{"formula": "orthorhombic Pd6Ga2S9", "sg": "F222, No. 22", "xc": "DFT (r2SCAN)", "unit cell volume [Å³]": 1328, "number of atoms in the cell": 68}
{"formula": "hexagonal Zr4Zn3", "sg": "P6/mmm, No. 191", "xc": "DFT (r2SCAN)", "cell volume V (Z = 1) [Å³]": 131.9}